First-principles data

O4SiSn (space group P-3m1)
functional: r2SCAN
cell volume V (12 atoms): 260.4 Å³
volume per atom: 21.70 Å³

HfKO6TiY (space group F-43m)
functional: PBEsol
cell volume: 496.9 Å³
number of formula units Z: 4

Al5AuSi4 (space group Cmcm)
functional: r2SCAN
cell volume V (Z = 8): 1515 Å³

Li2GeCl4 (space group I4/mmm)
functional: BEEF-vdW
volume of the unit cell (Z = 2): 370.2 Å³

MnV (space group Pm-3m)
functional: PBE
cell volume V: 23.84 Å³
number of formula units Z: 1

AuInS2 (space group R-3m)
functional: r²SCAN+rVV10
cell volume (hexagonal axes): 280.9 Å³
number of formula units Z: 3

OZn (space group P3m1)
functional: rev-vdW-DF2
cell volume V: 120.5 Å³
number of formula units Z: 5
volume per atom: 12.05 Å³

N3Na (space group P4/mmm)
functional: r2SCAN
cell volume V: 52.76 Å³
number of formula units Z: 1

1T-PtSe2
functional: PBE+D3(BJ)
unit-cell volume: 59.25 Å³
number of atoms in the cell: 3

Ag2CsF6Rb (space group I422)
functional: PBEsol
cell volume (20 atoms): 334.8 Å³

Au5Nb (space group Cmmm)
functional: PBEsol
conventional cell volume (12 atoms): 205.7 Å³

Ag4BNi2Ti2 (space group I4/mmm)
functional: r2SCAN
cell volume V: 267.0 Å³
number of formula units Z: 2
volume per atom: 14.83 Å³

Al2NP (space group Ima2)
functional: r²SCAN+D3(BJ)
unit-cell volume: 473.7 Å³
number of formula units Z: 8

Cu2HgSe2SiTe2 (space group Fmm2)
functional: PET-MAD-S 1.6 (machine-learned potential)
cell volume V: 810.2 Å³
number of formula units Z: 4

BaCo8FeSi4 (space group I4/mcm)
functional: r2SCAN
unit cell volume (56 atoms): 721.8 Å³

orthorhombic tridymite (SiO2) (space group C2221)
functional: MACE-MPA-0 (machine-learned potential)
volume of the conventional unit cell: 379.3 Å³
number of atoms in the cell: 24

Al4As3Sb (space group I212121)
functional: GFN1-xTB (tight binding)
unit-cell volume: 716.1 Å³
number of atoms in the cell: 32
volume per atom: 22.38 Å³

STi (space group Cmcm)
functional: PET-OMat-S (machine-learned potential)
volume of the conventional unit cell (Z = 4): 118.2 Å³

AlAsInSb (space group P3m1)
functional: r²SCAN0
conventional cell volume: 113.2 Å³
number of atoms in the cell: 4
volume per atom: 28.30 Å³

InSb2Zn2 (space group P-3m1)
functional: r2SCAN
volume of the conventional unit cell (5 atoms): 125.1 Å³

LiO8ScW2 (space group C2/c)
functional: r2SCAN
unit cell volume: 543.8 Å³
number of formula units Z: 4

Ir2Sr (space group Fd-3m)
functional: PET-OMAD-S (machine-learned potential)
unit cell volume: 445.6 Å³
number of atoms in the cell: 24

RuZn6 (space group Fm-3m)
functional: PBEsol
unit cell volume (Z = 4): 411.2 Å³
volume per atom: 14.68 Å³

ErKS2 (space group P6_3/mmc)
functional: CHGNet 0.3.0 (machine-learned potential)
volume of the conventional unit cell (Z = 2): 207.2 Å³